Calculated properties

crystal; symmetry; theory; sizes of spin moments (with spin-orbit coupling, Pa) [μB]
Cs₂Cu₂PaSe₄; C2/m; r2SCAN+rVV10; 0.90